Simulation summary

ZnBe3Te4 (P-43m), Cr on Zn's site by r²SCAN with HSE06 band edges -> no. of unpaired e⁻ (charge +1) 3, no. of unpaired e⁻ (charge 0) 4, no. of unpaired e⁻ (charge -1) 5
MgZn2Te3 (Pmn2_1) by r2SCAN (remark: without LO-TO splitting) -> top zone-centre optical mode 275 cm-1